{"formula": "Nd2O2S", "sg": "P-3m1", "case": "at 600 K", "xc": "r2SCAN", "lattice thermal conductivity (a) [W/(m K)]": 7.3, "lattice thermal conductivity (b) [W/(m K)]": 7.3, "lattice thermal conductivity (c) [W/(m K)]": 5.1}